Compound, Space group, Case, Theory, Migration energy for three-dimensional diffusion [eV]
AgVP2Se6, P1, "Ag migration by the interstitial mechanism, charge: 1, path: the easiest that leads in all three directions", r²SCAN+rVV10 on a learned potential's paths, 0.59